First-principles data

[r²SCAN] Y5ZnGa2 [I4/mcm, no. 140]: reflectivity for light of wavelength 450 nm = 34 %, reflectivity for light of wavelength 550 nm = 53 %, reflectivity for light of wavelength 633 nm = 64 %, reflectivity for light of wavelength 650 nm = 65 %